Simulation summary

1. monoclinic Al4Cu3LiO8 (No. 5): PBEsol unit cell volume (Z = 2) 360.2 Å³, volume per atom 11.26 Å³
2. tetragonal MgBa2S2Br2 (No. 139): r2SCAN cell volume V (Z = 2) 412.2 Å³, volume per atom 29.44 Å³
3. cubic InAl3N4 (No. 215): PBE unit cell volume 94.68 Å³, number of formula units Z 1, volume per atom 11.84 Å³
4. orthorhombic CuCa5 (No. 51): r2SCAN unit cell volume (12 atoms) 434.0 Å³, volume per atom 36.17 Å³
5. MgZn3Se3Te (Pmm2): PET-OMAD-S (machine-learned potential) unit cell volume (8 atoms) 197.5 Å³
6. orthorhombic Ho3O4I (No. 63): r2SCAN conventional cell volume (32 atoms) 559.0 Å³, volume per atom 17.47 Å³
7. cubic Sn2Ni6C (No. 225): PBEsol cell volume 424.4 Å³, number of atoms in the cell 36
8. tetragonal Zn2CuRu (No. 123): PBEsol unit cell volume (Z = 1) 50.92 Å³